Task: estimate the HSE06 result for magnesium manganese bromide (Mg2MnBr6) (P-31m).
Answer: size of the largest magnetic moment inside any manganese atomic sphere 4.56 Bohr magnetons

Task: estimate the HSE06 result for KHg2MnBr8 (P-1).
Answer: size of the largest magnetic moment inside any manganese atomic sphere 3.95 Bohr magnetons

Task: estimate the HSE06 result for La2MnAlO6 (P4/mmm).
Answer: size of the largest magnetic moment inside any manganese atomic sphere 3.38 Bohr magnetons

Q: What does HSE06 give for calcium copper rhodium oxide (Ca5Cu2Rh2O12) (P1)?
A: The size of the largest magnetic moment inside any rhodium atomic sphere is 0.55 Bohr magnetons and the size of the largest magnetic moment inside any oxygen atomic sphere is 0.21 Bohr magnetons.

Task: estimate the HSE06 result for C13H8ClCuN5O (P21/m).
Answer: size of the largest magnetic moment inside any copper atomic sphere 0.69 Bohr magnetons

Q: What does HSE06 give for Na(O2)2 (P4/mbm)?
A: The size of the largest magnetic moment inside any oxygen atomic sphere is 0.46 Bohr magnetons.

Task: estimate the HSE06 result for rubidium manganese chloride (Rb2MnCl4) (I4/mmm).
Answer: size of the largest magnetic moment inside any manganese atomic sphere 4.46 Bohr magnetons
In experiments on Rb2MnCl4 (I4/mmm), the ordered moment is 4.4 μB (tetragonal, for Mn, 4.2 K).

Q: What does HSE06 give for K2PbNi(NO2)6 (Fm-3)?
A: The size of the largest magnetic moment inside any nickel atomic sphere is 1.63 Bohr magnetons.

Task: estimate the HSE06 result for lead nickel palladium oxide (Pb2NiPdO6) (R3).
Answer: size of the largest magnetic moment inside any nickel atomic sphere 1.68 Bohr magnetons

Task: estimate the HSE06 result for Ca2OsIO6 (C2/m).
Answer: size of the largest magnetic moment inside any osmium atomic sphere 0.38 Bohr magnetons

Task: estimate the HSE06 result for Na2FeGeF6 (P1).
Answer: size of the largest magnetic moment inside any iron atomic sphere 3.46 Bohr magnetons

Q: What does HSE06 give for magnesium zinc cobalt fluoride (MgZnCoF6) (P-31c)?
A: The size of the largest magnetic moment inside any cobalt atomic sphere is 2.66 Bohr magnetons.

Q: What does HSE06 give for barium platinum rhodium oxide (Ba2Pt3RhO12) (R-3m)?
A: The size of the largest magnetic moment inside any rhodium atomic sphere is 0.84 Bohr magnetons, the size of the largest magnetic moment inside any platinum atomic sphere is 0.30 Bohr magnetons and the size of the largest magnetic moment inside any oxygen atomic sphere is 0.22 Bohr magnetons.

Task: estimate the HSE06 result for gallium vanadium oxide (GaVO3) (Cmcm).
Answer: size of the largest magnetic moment inside any vanadium atomic sphere 1.58 Bohr magnetons

Q: What does HSE06 give for MnTi3(PO4)6 (R3)?
A: The size of the largest magnetic moment inside any manganese atomic sphere is 2.53 Bohr magnetons and the size of the largest magnetic moment inside any oxygen atomic sphere is 0.25 Bohr magnetons.

Task: estimate the HSE06 result for potassium sodium manganese bromide (KNaMnBr4) (P21/m).
Answer: size of the largest magnetic moment inside any manganese atomic sphere 4.39 Bohr magnetons

Task: estimate the HSE06 result for rubidium potassium cerium chloride (Rb2KCeCl8) (P-1).
Answer: size of the largest magnetic moment inside any chlorine atomic sphere 0.41 Bohr magnetons

Task: estimate the HSE06 result for Li4VTe3O12 (P2).
Answer: size of the largest magnetic moment inside any vanadium atomic sphere 0.80 Bohr magnetons

Q: What does HSE06 give for actinium manganese gallium oxide (AcMn3Ga4O12) (Im-3)?
A: The size of the largest magnetic moment inside any manganese atomic sphere is 3.37 Bohr magnetons.

Q: What does HSE06 give for silver cadmium chloride (Ag5CdCl12) (P-1)?
A: The size of the largest magnetic moment inside any silver atomic sphere is 0.42 Bohr magnetons and the size of the largest magnetic moment inside any chlorine atomic sphere is 0.25 Bohr magnetons.

Q: What does HSE06 give for SrOsO4 (Pbcm)?
A: The size of the largest magnetic moment inside any osmium atomic sphere is 0.77 Bohr magnetons and the size of the largest magnetic moment inside any oxygen atomic sphere is 0.11 Bohr magnetons.

Q: What does HSE06 give for bismuth zirconium oxide (Bi5Zr2O12) (C2/m)?
A: The size of the largest magnetic moment inside any oxygen atomic sphere is 0.16 Bohr magnetons and the size of the largest magnetic moment inside any bismuth atomic sphere is 0.12 Bohr magnetons.

Q: What does HSE06 give for potassium lead copper fluoride (K3PbCu2F9) (P-3m1)?
A: The size of the largest magnetic moment inside any copper atomic sphere is 0.85 Bohr magnetons.

Q: What does HSE06 give for rubidium nickel indium chloride (RbNiInCl6) (P312)?
A: The size of the largest magnetic moment inside any nickel atomic sphere is 1.70 Bohr magnetons.